Calculated properties

Calculations on intermetallic Pd5Ga (C2/m) with r²SCAN yield a real dielectric function ε1(633 nm) of -9.5 and an Im(ε) at 633 nm of 19.

Calculations on intermetallic V3WMo4 (P4/mmm) with r²SCAN yield a real dielectric function ε1(633 nm) of -1.8 and an Im(ε) at 633 nm of 26.

With r²SCAN, we obtain for intermetallic ZrAgZnSn (Pmmm) a real dielectric function ε1(633 nm) of 8.6 and an Im(ε) at 633 nm of 19.

Calculations on intermetallic Ag7Au3Al (P3m1) with r²SCAN yield a real dielectric function ε1(633 nm) of -17 and an Im(ε) at 633 nm of 7.1.

Calculations on intermetallic LaYAg3 (Cmcm) with r²SCAN yield a real dielectric function ε1(633 nm) of -8.0 and an Im(ε) at 633 nm of 11.

Calculations on intermetallic Y2Mg3Pd2 (C2/m) with r²SCAN yield a real dielectric function ε1(633 nm) of -9.8 and an Im(ε) at 633 nm of 14.

With r2SCAN+rVV10, we obtain for ikunolite (Bi4S3) (R-3m) a real dielectric function ε1(633 nm) of 12 and an Im(ε) at 633 nm of 11.

Calculations on La2Y3ScTe6 (lanthanum yttrium scandium telluride) (C2/m) with r2SCAN+rVV10 yield a real dielectric function ε1(633 nm) of -1.0 and an Im(ε) at 633 nm of 3.7.

With r²SCAN, we obtain for La12Ni6In (Im-3) a real dielectric function ε1(633 nm) of -6.4 and an Im(ε) at 633 nm of 17.

Calculations on intermetallic Mg2Zr (C2/m) with r²SCAN yield a real dielectric function ε1(633 nm) of -3.8 and an Im(ε) at 633 nm of 25.

With r2SCAN+rVV10, we obtain for CaSb3 (calcium antimonide) (P-1) a real dielectric function ε1(633 nm) of 14 and an Im(ε) at 633 nm of 28.

With r²SCAN, we obtain for Li2MgHg4Cd (R-3m) a real dielectric function ε1(633 nm) of -20 and an Im(ε) at 633 nm of 13.